[B3LYP] LiSrN [P42/mmc, no. 131]: conventional cell volume (Z = 2) = 109.3 Å³
[r2SCAN] ordered InBr0.25Cl0.75 [Cm, no. 8]: conventional cell volume = 487.3 Å³, number of atoms in the cell = 16, volume per atom = 30.46 Å³
[LDA+U] Sr2TiSnO6 [Pmm2, no. 25] (remark: doubtful): conventional cell volume = 124.7 Å³, number of formula units Z = 1
[PBEsol] C15 LaNi2 [Fd-3m, no. 227]: conventional cell volume (24 atoms) = 378.3 Å³
[r2SCAN+rVV10] Rb2KBi2 [C2/c]: conventional cell volume = 878.8 Å³, number of atoms in the cell = 20, volume per atom = 43.94 Å³
[r2SCAN] Ca4SeS2Te [Pmmm, no. 47]: conventional cell volume = 210.4 Å³, number of formula units Z = 1, volume per atom = 26.31 Å³
[r2SCAN] Tl3AsSeS2 [Cm, no. 8]: conventional cell volume = 399.8 Å³, number of atoms in the cell = 14
[BLYP] VC [P63/mmc, no. 194]: conventional cell volume (Z = 2) = 43.84 Å³
[r2SCAN] Co2OsGe4Te2 [Pbca, no. 61]: conventional cell volume (36 atoms) = 660.2 Å³, volume per atom = 18.34 Å³
[PBEsol] C40 TaSi2 [P6422, no. 181]: conventional cell volume (Z = 3) = 128.8 Å³
[r2SCAN] CdHgZn2S4 [P3m1, no. 156]: conventional cell volume = 179.9 Å³, number of formula units Z = 1, volume per atom = 22.49 Å³
[r2SCAN+D3(BJ)] ordered Sn0.25Si0.75O2 [Immm, no. 71]: conventional cell volume = 211.0 Å³, number of atoms in the cell = 24, volume per atom = 8.790 Å³
[r2SCAN+U] Mn5SnO8 [C2, no. 5]: conventional cell volume (28 atoms) = 332.1 Å³
[PBEsol] LaYTa2O8 [C2, no. 5]: conventional cell volume (24 atoms) = 307.3 Å³, volume per atom = 12.80 Å³
[r2SCAN] Ca2CdZnTe4 [I-4, no. 82]: conventional cell volume = 600.5 Å³, number of formula units Z = 2
[PBEsol] half-Heusler YPdSb [F-43m]: conventional cell volume (12 atoms) = 276.0 Å³
[PBE+D3] Ga3InAs4 [P-43m]: conventional cell volume = 198.2 Å³, number of atoms in the cell = 8
[rev-vdW-DF2] Mg3ZnGe2O8 [P-3m1, no. 164]: conventional cell volume (14 atoms) = 157.7 Å³
[r2SCAN+rVV10] Hf3PtS6Se2 [P3m1, no. 156]: conventional cell volume (Z = 1) = 270.4 Å³
[PET-OMAD-S (machine-learned potential)] WMoO6 [P4/mmm]: conventional cell volume = 109.7 Å³, number of formula units Z = 1
[r2SCAN+D3(BJ)] 2H-NbSe2 [P63/mmc, no. 194]: conventional cell volume (6 atoms) = 130.1 Å³
[PBEsol] Hg9(BO3)2 [R-3, no. 148]: conventional cell volume (hexagonal axes, 51 atoms) = 1059 Å³
[PBE] HfOs3 [Pm-3m, no. 221]: conventional cell volume (4 atoms) = 62.88 Å³
[LDA] alpha-MnS [Fm-3m, no. 225] (remark: not the ground state): conventional cell volume = 110.2 Å³, number of atoms in the cell = 8
[PET-OMat-S (machine-learned potential)] TaW3Mo4 [Pmmm, no. 47]: conventional cell volume (8 atoms) = 129.5 Å³
[r2SCAN+U] AcRhPuO6 [P312]: conventional cell volume (9 atoms) = 136.3 Å³
[PBEsol] TaNbO5 [P2/m, no. 10]: conventional cell volume (Z = 2) = 242.2 Å³
[SevenNet-0+D3(BJ) (machine-learned potential)] KBiSn2O6 [Amm2, no. 38]: conventional cell volume = 277.5 Å³, number of formula units Z = 2
[PET-OMAD-S (machine-learned potential)] LiS [P-6m2, no. 187]: conventional cell volume (4 atoms) = 65.02 Å³, volume per atom = 16.25 Å³
[PBEsol] Mo6C5 [C2/m, no. 12]: conventional cell volume = 242.9 Å³, number of formula units Z = 2
[EAM (force field)] AgAl [Pmmn, no. 59] (remark: doubtful: it relaxed to a cell whose proportions differ from the given one's by over 8%): conventional cell volume (4 atoms) = 66.77 Å³, volume per atom = 16.69 Å³
[PBEsol] ThAl2 [P6/mmm, no. 191]: conventional cell volume = 68.34 Å³, number of atoms in the cell = 3